GeSSe in P-1, #2 by r²SCAN+D4 → computed band gap 1.87 eV
alpha-calcium difluoride, point defect Sc_Ca, in the growth that favours it most by r²SCAN with HSE06 band edges → defect formation energy at mid-gap -2.10 eV
Sr4Ga6O12Te in I-43m by r²SCAN → volume per atom 19.3 Å3/atom
Ru (0001) contact on NaF (100) by r²SCAN+rVV10 with HSE06 band edges (remark: this method failed a lab check: a barrier's change between two metals on one substrate) → barrier height ΦBn 4.01 eV, barrier height ΦBp 4.82 eV
AlPd in Pm-3m, #221, on the lattice of PdCu by HSE → mean density of states in a window of roughly ±0.2 eV centred on EF 0.250 states/eV per atom, mean Fermi speed 12.15 10⁵ m/s
CoGeNiO4 in P4122, #91 by r²SCAN+U → energy offset ΔE to the next same-spin valence band 0.13 eV
C2N2NbZr3(01-18) surface in R-3m, #166 by r²SCAN (remark: on (01−18), with the saddle 0.26 eV below the gas) → dissociative adsorption barrier of gas-phase NH3 (r2SCAN) 0.00 eV
CrB2 in R-3m, -1.2% biaxial strain in the (10-10) plane by OFR2 → computed band gap 0.00 eV; vs experiment: unstrained CrB2 (P6/mmm): band gap 0 eV (a metal, no gap)
Cu2ZnGeTe3S in Cm, at 300 K by r²SCAN+rVV10 → phonon thermal conductivity (κph) 7.0 W/(m·K), lattice contribution to thermal conductivity in the isotopically pure limit 7.2 W/(m·K), lattice thermal conductivity at a crystallite size of 100 nm 3.4 W/(m·K), phonon thermal diffusivity 4.4 mm²/s, constant-volume volumetric heat capacity ρc_v 1.61 MJ/(m³ K), anharmonic phonon linewidth as a percentage of phonon frequency (weighted by heat capacity) 1.3
CuHfZr4 in P4/mmm, #123, on the lattice of HfZr4Ag by r²SCAN → lowest Γ-point phonon frequency excluding acoustic modes (imaginary reported as negative) 61.19 cm⁻¹
LiNbO3-type magnesium metastannate, hole-type charge carriers by HSE06 + spin-orbit coupling → S (900 K, doping 1e+18 cm⁻³) 889 uV/K, S (900 K, doping 1e+19 cm⁻³) 690 uV/K, S (900 K, doping 1e+20 cm⁻³) 492 uV/K, S (900 K, doping 1e+21 cm⁻³) 295 uV/K
scheelite gadolinium orthoniobate by r²SCAN → Vzz(Gd) -4.37 ×10²¹ V/m², Gd quadrupolar asymmetry parameter ηQ 0.00, absolute value of the nuclear quadrupole coupling constant of gadolinium 134 MHz, frequency of the uppermost Gd NQR line 67.2 MHz, Vzz(Nb) 7.96 ×10²¹ V/m², Nb quadrupolar asymmetry parameter ηQ 0.00